Simulation summary

formula  symmetry  theory  result  expt.
tetragonal Eu1 Ge3 Rh1  I4mm, tetragonal  DFT-r2SCAN  largest sphere-integrated spin magnetic moment 6.76 μ_B  -
brezinaite (Cr3S4)  C2/m  DFT-r2SCAN  largest sphere-integrated spin magnetic moment 3.19 μ_B  ordered moment = 2.3 μB (monoclinic, for Cr, neutron diffraction)
tetragonal Al1 Cr1 Mo1 O6  P4<sub>2</sub>nm, tetragonal  r²SCAN+U  largest sphere-integrated spin magnetic moment 2.36 μ_B; average spin splitting in the highest 1 eV of occupied states 0.074 eV; average spin splitting in the lowest 1 eV of unoccupied states 0.054 eV; altermagnetic stabilisation energy, min E<sub>other</sub> − min E<sub>AM</sub> 0.0 meV per magnetic atom  -
LiGdTe2  R-3m  r²SCAN+rVV10  largest sphere-integrated spin magnetic moment 7.03 μ_B  -
hexagonal Ba1 Cr1 S3  P6<sub>3</sub>/mmc, hexagonal  DFT-r2SCAN  largest sphere-integrated spin magnetic moment 2.22 μ_B  -
orthorhombic Cr2 S2 Se1  Immm, orthorhombic  DFT-r2SCAN  largest sphere-integrated spin magnetic moment 2.75 μ_B  -
monoclinic Al2 La3 O9 Ti1  C2/m, monoclinic  r²SCAN+U  largest sphere-integrated spin magnetic moment 0.63 μ_B  -
orthorhombic Cr1 H5 Na2  Pnma, orthorhombic  DFT-r2SCAN  largest sphere-integrated spin magnetic moment 2.07 μ_B; altermagnetic stabilisation energy, min E<sub>other</sub> − min E<sub>AM</sub> -54 meV per magnetic atom  -
VCrGaC  P-3m1  DFT-r2SCAN  largest sphere-integrated spin magnetic moment 1.82 μ_B  -
farringtonite-type MgCo<sub>2</sub>(PO<sub>4</sub>)<sub>2</sub>  -  r²SCAN+U  largest sphere-integrated spin magnetic moment 2.56 μ_B; altermagnetic stabilisation energy, min E<sub>other</sub> − min E<sub>AM</sub> -0.3 meV per magnetic atom  -
tetragonal Fe2 Ga1 N1 Ni1  P4/mmm, tetragonal  DFT-r2SCAN  largest sphere-integrated spin magnetic moment 2.26 μ_B; average spin splitting in the highest 1 eV of occupied states 0.199 eV; average spin splitting in the lowest 1 eV of unoccupied states 0.33 eV; largest transport spin polarization 24 %; altermagnetic stabilisation energy, min E<sub>other</sub> − min E<sub>AM</sub> 52 meV per magnetic atom  -
trigonal Ag1 Ba3 Fe2 O9  P-3m1, trigonal  r²SCAN+U  largest sphere-integrated spin magnetic moment 3.39 μ_B  -
tetragonal F4 Fr2 Mn1  I4/mmm, tetragonal  r²SCAN+U  largest sphere-integrated spin magnetic moment 4.22 μ_B  -
orthorhombic Am1 Cu1 Fr1 S3  Cmcm, orthorhombic  r²SCAN+rVV10  largest sphere-integrated spin magnetic moment 5.57 μ_B; altermagnetic stabilisation energy, min E<sub>other</sub> − min E<sub>AM</sub> -138 meV per magnetic atom  -
orthorhombic B6 Fe2 Sc1  Immm, orthorhombic  DFT-r2SCAN  largest sphere-integrated spin magnetic moment 1.33 μ_B  -
cubic Al2 Co1 Ir1  Fm-3m, cubic  DFT-r2SCAN  largest sphere-integrated spin magnetic moment 0.93 μ_B  -
orthorhombic Fe5 Ga3 Ge2  Cmcm, orthorhombic  DFT-r2SCAN  largest sphere-integrated spin magnetic moment 2.51 μ_B; altermagnetic stabilisation energy, min E<sub>other</sub> − min E<sub>AM</sub> -68 meV per magnetic atom  -
CeCu2Si2  I4/mmm  DFT-r2SCAN  largest sphere-integrated spin magnetic moment 0.80 μ_B  ordered moment = 0.1 μB (for Ce, spin-density wave, stoichiometric, approximate, neutron scattering)
monoclinic Fe1 Na2 O4 Rh1  P2/m, monoclinic  r²SCAN+U  largest sphere-integrated spin magnetic moment 4.00 μ_B  -
tetragonal Ge1 Mn1 Zn2  P4/mmm, tetragonal  DFT-r2SCAN  largest sphere-integrated spin magnetic moment 3.65 μ_B  -
monoclinic Fe2 In5 Y4  P2/m, monoclinic  DFT-r2SCAN  largest sphere-integrated spin magnetic moment 2.47 μ_B  -
Mn4OF8  Cc  r²SCAN+U  largest sphere-integrated spin magnetic moment 4.18 μ_B; altermagnetic stabilisation energy, min E<sub>other</sub> − min E<sub>AM</sub> -3.9 meV per magnetic atom  -
tetragonal Co8 La1 P8 Y3  P4/mmm, tetragonal  DFT-r2SCAN  largest sphere-integrated spin magnetic moment 0.86 μ_B; altermagnetic stabilisation energy, min E<sub>other</sub> − min E<sub>AM</sub> -163 meV per magnetic atom  -
monoclinic NiV<sub>2</sub>O<sub>6</sub>·4H<sub>2</sub>O  C2/c, monoclinic  r²SCAN+U  largest sphere-integrated spin magnetic moment 1.71 μ_B; average spin splitting in the highest 1 eV of occupied states 0.025 eV; average spin splitting in the lowest 1 eV of unoccupied states 0.018 eV; altermagnetic stabilisation energy, min E<sub>other</sub> − min E<sub>AM</sub> -0.1 meV per magnetic atom  -
CuSb6O8(SO4)2  P-1  r²SCAN+rVV10  largest sphere-integrated spin magnetic moment 0.66 μ_B  -
orthorhombic Am1 O3 Zr1  Pnma, orthorhombic  DFT-r2SCAN  largest sphere-integrated spin magnetic moment 6.09 μ_B; altermagnetic stabilisation energy, min E<sub>other</sub> − min E<sub>AM</sub> -15 meV per magnetic atom  -
monoclinic Ce2 Rb3 Sc1 Te6  C2/m, monoclinic  r²SCAN+rVV10  largest sphere-integrated spin magnetic moment 1.05 μ_B  -
rhombohedral cobalt(II) carbonate (CoCO<sub>3</sub>)  R-3c, rhombohedral  r²SCAN+U  largest sphere-integrated spin magnetic moment 2.64 μ_B; average spin splitting in the highest 1 eV of occupied states 0.050 eV; average spin splitting in the lowest 1 eV of unoccupied states 0.013 eV; altermagnetic stabilisation energy, min E<sub>other</sub> − min E<sub>AM</sub> 2.6 meV per magnetic atom  -
cubic Cu1 Mn1 Pt1 Zn1  F-43m, cubic  DFT-r2SCAN  largest sphere-integrated spin magnetic moment 3.95 μ_B  -
orthorhombic Fe6 Hf5 Ta1  Cmmm, orthorhombic  DFT-r2SCAN  largest sphere-integrated spin magnetic moment 1.20 μ_B  -
MnIrZn2  Fm-3m  DFT-r2SCAN  largest sphere-integrated spin magnetic moment 3.85 μ_B  -
NiAs-type cobalt monosulfide  -  DFT-r2SCAN  largest sphere-integrated spin magnetic moment 1.32 μ_B  -